Computed values

Ga₂AuLi₃ in I4₁/amd, #141; r2SCAN meta-GGA; density of states at the Fermi energy including spin-orbit interaction: 0.24 per eV per atom
Zr₂MgN₃ in Pnma, #62; r2SCAN meta-GGA; visible light transmission (VLT) through a 10 nm film: 84 %; hyperbolic window width: 0.00 eV; average imaginary part of the interband relative permittivity (800–2500 nm): 7.9
Sn₃Se₃S₂Te in P1, #1; r2SCAN+rVV10; lowest optical-branch frequency at the BZ center (negative for an imaginary mode): 62.32 cm-1
MgCu8 in I4/mmm; r2SCAN meta-GGA; imaginary part of the interband dielectric function at 0.5 eV: 42; imaginary part of the interband dielectric function at 0.75 eV: 13; imaginary part of the interband dielectric function at 1 eV: 6.3; imaginary part of the interband dielectric function at 1.25 eV: 3.5; imaginary part of the interband dielectric function at 1.5 eV: 2.3; imaginary part of the interband dielectric function at 2 eV: 4.2
NaPuF5 in P-1; r2SCAN meta-GGA; hole effective mass perpendicular to the bc plane: 5.1 m0; hole effective mass at 10° from the normal to the ab plane: 22 m0
SnO₂(100) grown on PdS(101); r2SCAN+rVV10; interfacial work of separation: 0.85 J/m²; minimum interfacial distance: 2.07 angstrom; interface dipole potential step ΔV: 0.94 eV
Ti2GaC MAX phase in P63/mmc, dilute P solute; r2SCAN meta-GGA; E_sol(P_C): -0.91 eV; C-site substitutional solution enthalpy of P at solute saturation: 1.52 eV; relaxation volume of P on the C site: 10.2 Å³
LaO₃ in Cmcm, #63; r2SCAN meta-GGA; net magnetic moment μ: 0.00 μB/atom
InIr₂Sr₈ in C2/m, #12; r2SCAN meta-GGA (remark: elastically unstable); elastic tensor component C44: 9.7 GPa; elastic tensor component C55: 16.9 GPa; elastic tensor component C66: 0.0 GPa; elastic tensor component C15: -2.1 GPa; elastic tensor component C25: -1.9 GPa; elastic tensor component C35: 0.4 GPa
C15H10BrFO3S in P-1; r2SCAN+rVV10; average Bader volume of C: 10.1 Å³; average Bader volume of H: 6.1 Å³; average Bader volume of O: 16.7 Å³; average Bader volume of S: 6.7 Å³; average Bader volume of Br: 35.8 Å³; average Bader volume of F: 15.9 Å³
TlAs₄O₆Br in P6/mmm, #191; r2SCAN+rVV10; energy above hull (E_hull): 0.0 meV/atom; cohesive energy per atom: 4.01 eV atom⁻¹; volumetric mass density: 5.26 g/cm^3; energy of formation including the spin-orbit interaction: -1.225 eV atom⁻¹
Al₃Mn₃SiGe₂ in Amm2, #38; MACE-MPA-0 (machine-learned potential); atomic volume: 12.6 A^3/atom
TiPb₄O₆ in Cc, #9; r2SCAN meta-GGA (remark: signs depend on the cell's orientation); d31 coefficient: -15.8 pC/N; d32 coefficient: 5.8 pC/N; d33 coefficient: 19.9 pC/N; d35 coefficient: 1.7 pC/N
LaTc3O12 in R3c; r2SCAN meta-GGA; 2p orbital population per O atom (occupied states): 4.6; centroid of the occupied O 2p PDOS (E_VBM = 0): -1.54 eV
Cs2GeP4O13 in P-1; r2SCAN shifted to the HSE06 gap; n(0): 1.59; high-frequency dielectric constant ε∞: 2.52; real part of the complex refractive index at 589 nm: 1.60; long-wavelength birefringence: 0.022; double refraction for 589 nm light: 0.023; Abbe value: 76
Ti₄Sn₃SrO₁₂ in Amm2, #38, under uniaxial strain of -1% in the [010] direction; r2SCAN meta-GGA; longest center-to-vertex distance in the Sn coordination polyhedron: 2.357 angstrom; average lateral strain: 0.561 %